DFT results

| compound | symmetry | method | remark | result |
|---|---|---|---|---|
| tetragonal Bi₂O₃ | #114 | r2SCAN meta-GGA | - | volume of the unit cell 347.6 Å³; number of formula units Z 4 |
| trigonal SnSi₅C₆ | #157 | r2SCAN meta-GGA | - | volume of the unit cell (12 atoms) 133.7 Å³ |
| orthorhombic Hf₃Ni₂Ir₃B₂ | #55 | r2SCAN meta-GGA | - | unit cell volume 273.4 Å³; number of atoms in the cell 20 |
| Pb2HfSnO6 | I4/m | DFT (PBEsol) | - | conventional cell volume (Z = 2) 270.9 Å³ |
| monoclinic Hg₂MgZn₃S₄Se₂ | #6 | DFT (PBEsol) | - | unit cell volume (Z = 1) 272.6 Å³ |
| orthorhombic NiPtZn | #38 | r2SCAN meta-GGA | - | cell volume V (12 atoms) 156.4 Å³ |
| CaTi3Bi4 | Fmmm | r2SCAN meta-GGA | - | unit-cell volume 1561 Å³; number of atoms in the cell 64; volume per atom 24.39 Å³ |
| CaSO4 | I41/a | r2SCAN meta-GGA | - | unit-cell volume (24 atoms) 273.6 Å³ |
| monoclinic CuAgB₂O₄ | #5 | r2SCAN+rVV10 | - | unit-cell volume (Z = 2) 178.6 Å³ |
| rhombohedral NbCo | #166 | HSE06 hybrid DFT | - | unit-cell volume (hexagonal axes) 91.83 Å³; number of atoms in the cell 6 |
| orthorhombic W₂VReTe₈ | #44 | rev-vdW-DF2 | - | cell volume (Z = 2) 604.1 Å³ |
| rhombohedral LaPdAl₄Ge₂ | #166 | DFT (PBEsol) | - | conventional cell volume (hexagonal axes) 481.6 Å³; number of formula units Z 3 |
| HfO2 | Pca21 | MACE-MPA-0 (machine-learned potential) | - | cell volume V 134.9 Å³; number of formula units Z 4 |
| B1 CaSe | - | DFT (PBEsol) | - | unit cell volume (8 atoms) 201.5 Å³ |
| tetragonal ScCuAg | #129 | r2SCAN meta-GGA | - | unit cell volume (6 atoms) 100.4 Å³ |
| α-Bi2O2(SeO3) | Aem2 | DFT (PBE) | - | unit cell volume 1089 Å³; number of formula units Z 8 |
| trigonal V₄Zn₂C₃ | #164 | r2SCAN meta-GGA | - | unit cell volume 98.19 Å³; number of formula units Z 1; volume per atom 10.91 Å³ |
| rhombohedral AgCNS | #160 | r2SCAN meta-GGA | - | unit cell volume (hexagonal axes, 12 atoms) 270.6 Å³; volume per atom 22.55 Å³ |
| trigonal InAl₂P₂As | #156 | GFN1-xTB (tight binding) | - | cell volume V 275.9 Å³; number of atoms in the cell 12 |
| rhombohedral NbS₂ | #160 | HSE06+D3(BJ) | - | cell volume (hexagonal axes) 318.6 Å³; number of atoms in the cell 18; volume per atom 17.70 Å³ |
| ZrCoGe | Cmc21 | r2SCAN+rVV10 | - | volume of the conventional unit cell (12 atoms) 186.4 Å³ |
| Ti2C | P-3m1 | r2SCAN meta-GGA | - | cell volume V (Z = 1) 39.92 Å³ |
| orthorhombic Fe₃Se | #63 | optPBE-vdW | doubtful: it relaxed to a cell whose proportions differ from the given one's by over 8% | unit-cell volume (Z = 4) 222.9 Å³; volume per atom 13.93 Å³ |
| monoclinic La₃ThO₅N | #11 | r2SCAN meta-GGA | - | unit cell volume 329.6 Å³; number of formula units Z 2 |